Simulation summary

Compound, Space group, Method, Result
Ti4ZnInO2, P-6m2, r²SCAN, mean net atomic charge of Ti from Bader analysis 1.23 e; mean net atomic charge of Zn from Bader analysis -1.00 e; mean net atomic charge of In from Bader analysis -0.84 e; mean net atomic charge of O from Bader analysis -1.54 e
Ru(HF2)F3, C2/c, r2SCAN+rVV10, mean net atomic charge of Ru from Bader analysis 2.20 e; mean net atomic charge of H from Bader analysis 0.74 e; mean net atomic charge of F from Bader analysis -0.59 e
Rb3Ru2O6, R3, r²SCAN, mean net atomic charge of Rb from Bader analysis 0.87 e; mean net atomic charge of Ru from Bader analysis 1.83 e; mean net atomic charge of O from Bader analysis -1.04 e
YSc2ZnO, P4/mmm, r²SCAN, mean net atomic charge of Y from Bader analysis 1.41 e; mean net atomic charge of Sc from Bader analysis 1.28 e; mean net atomic charge of Zn from Bader analysis -2.35 e; mean net atomic charge of O from Bader analysis -1.61 e
BaPt3Ge2, C2/m, r²SCAN, mean net atomic charge of Ba from Bader analysis 1.30 e; mean net atomic charge of Pt from Bader analysis -0.67 e; mean net atomic charge of Ge from Bader analysis 0.36 e
Ag6AuSn, Pmm2, r²SCAN, mean net atomic charge of Ag from Bader analysis 0.01 e; mean net atomic charge of Au from Bader analysis -0.38 e; mean net atomic charge of Sn from Bader analysis 0.30 e
NaCoInF6, P-31c, r2SCAN+U, mean net atomic charge of Na from Bader analysis 0.92 e; mean net atomic charge of Co from Bader analysis 1.54 e; mean net atomic charge of In from Bader analysis 2.19 e; mean net atomic charge of F from Bader analysis -0.77 e
Ca2Au5Ga4, Fmmm, r²SCAN, mean net atomic charge of Ca from Bader analysis 1.48 e; mean net atomic charge of Au from Bader analysis -0.86 e; mean net atomic charge of Ga from Bader analysis 0.34 e
BiGaRuO6, P42nm, r²SCAN, mean net atomic charge of Bi from Bader analysis 2.49 e; mean net atomic charge of Ga from Bader analysis 2.04 e; mean net atomic charge of Ru from Bader analysis 2.02 e; mean net atomic charge of O from Bader analysis -1.09 e
Zr2NiPdSn2, Pm, r²SCAN, mean net atomic charge of Zr from Bader analysis 1.61 e; mean net atomic charge of Ni from Bader analysis -1.12 e; mean net atomic charge of Pd from Bader analysis -1.46 e; mean net atomic charge of Sn from Bader analysis -0.32 e
Rb2Se2O7, C2/c, r²SCAN, mean net atomic charge of Rb from Bader analysis 0.91 e; mean net atomic charge of Se from Bader analysis 2.89 e; mean net atomic charge of O from Bader analysis -1.09 e
ScPdAl3, Pnma, r²SCAN, mean net atomic charge of Sc from Bader analysis 1.47 e; mean net atomic charge of Pd from Bader analysis -3.81 e; mean net atomic charge of Al from Bader analysis 0.78 e
Ti2NbSi, P4/mmm, r²SCAN, mean net atomic charge of Ti from Bader analysis 0.97 e; mean net atomic charge of Nb from Bader analysis -0.32 e; mean net atomic charge of Si from Bader analysis -1.61 e
CaNiGe2Si, I4mm, r²SCAN, mean net atomic charge of Ca from Bader analysis 1.40 e; mean net atomic charge of Ni from Bader analysis -0.57 e; mean net atomic charge of Ge from Bader analysis -0.27 e; mean net atomic charge of Si from Bader analysis -0.30 e
Pt5In2S6, P21/c, r²SCAN, mean net atomic charge of Pt from Bader analysis 0.17 e; mean net atomic charge of In from Bader analysis 0.72 e; mean net atomic charge of S from Bader analysis -0.38 e
CsCl-type RbBr, Pm-3m, r2SCAN+rVV10, mean net atomic charge of Rb from Bader analysis 0.83 e; mean net atomic charge of Br from Bader analysis -0.83 e
Ca2Mg3Ga, Cm, r²SCAN, mean net atomic charge of Ca from Bader analysis 1.30 e; mean net atomic charge of Mg from Bader analysis 0.06 e; mean net atomic charge of Ga from Bader analysis -2.77 e
Sc3SbP, Pmmn, r²SCAN, mean net atomic charge of Sc from Bader analysis 1.40 e; mean net atomic charge of Sb from Bader analysis -1.94 e; mean net atomic charge of P from Bader analysis -2.24 e
Ba4Ir, Fdd2, r²SCAN, mean net atomic charge of Ba from Bader analysis 0.55 e; mean net atomic charge of Ir from Bader analysis -2.20 e
Rb3PaGe2Se6, C2/m, r2SCAN+rVV10, mean net atomic charge of Rb from Bader analysis 0.78 e; mean net atomic charge of Pa from Bader analysis 2.15 e; mean net atomic charge of Ge from Bader analysis 0.79 e; mean net atomic charge of Se from Bader analysis -1.01 e
Sr2SnGeN, P21/m, r2SCAN+rVV10, mean net atomic charge of Sr from Bader analysis 1.40 e; mean net atomic charge of Sn from Bader analysis -0.82 e; mean net atomic charge of Ge from Bader analysis -0.23 e; mean net atomic charge of N from Bader analysis -1.75 e
In2Se, C2/m, r2SCAN+rVV10, mean net atomic charge of In from Bader analysis 0.45 e; mean net atomic charge of Se from Bader analysis -0.90 e
Ba2Zn3Sb2O2, I4/mmm, r²SCAN, mean net atomic charge of Ba from Bader analysis 1.44 e; mean net atomic charge of Zn from Bader analysis 0.61 e; mean net atomic charge of Sb from Bader analysis -0.98 e; mean net atomic charge of O from Bader analysis -1.37 e
ZrCu6Ga6, Immm, r²SCAN, mean net atomic charge of Zr from Bader analysis 1.45 e; mean net atomic charge of Cu from Bader analysis -0.24 e; mean net atomic charge of Ga from Bader analysis -0.01 e
Ti6CBi, R-3m, r²SCAN, mean net atomic charge of Ti from Bader analysis 0.65 e; mean net atomic charge of C from Bader analysis -2.38 e; mean net atomic charge of Bi from Bader analysis -1.53 e
SrAlPuO6, P-31c, r2SCAN+U, mean net atomic charge of Sr from Bader analysis 1.71 e; mean net atomic charge of Al from Bader analysis 2.59 e; mean net atomic charge of Pu from Bader analysis 2.75 e; mean net atomic charge of O from Bader analysis -1.18 e
LuOsB4, Pbam, r²SCAN, mean net atomic charge of Lu from Bader analysis 1.79 e; mean net atomic charge of Os from Bader analysis -0.11 e; mean net atomic charge of B from Bader analysis -0.42 e
ordered Mg0.6Zn0.4, Immm, r²SCAN, mean net atomic charge of Mg from Bader analysis 1.44 e; mean net atomic charge of Zn from Bader analysis -2.16 e
Ni3Cu, Cmmm, r²SCAN, mean net atomic charge of Ni from Bader analysis -0.02 e; mean net atomic charge of Cu from Bader analysis 0.05 e
BaAgPuO5, C2/c, r2SCAN+U, mean net atomic charge of Ag from Bader analysis 0.73 e; mean net atomic charge of Ba from Bader analysis 1.65 e; mean net atomic charge of Pu from Bader analysis 2.73 e; mean net atomic charge of O from Bader analysis -1.02 e
Ti3Rh4Cu, R-3m, r²SCAN, mean net atomic charge of Ti from Bader analysis 1.52 e; mean net atomic charge of Rh from Bader analysis -1.12 e; mean net atomic charge of Cu from Bader analysis -0.07 e
Ni15RhGe4, P4/mmm, r²SCAN, mean net atomic charge of Ni from Bader analysis -0.03 e; mean net atomic charge of Rh from Bader analysis -0.29 e; mean net atomic charge of Ge from Bader analysis 0.20 e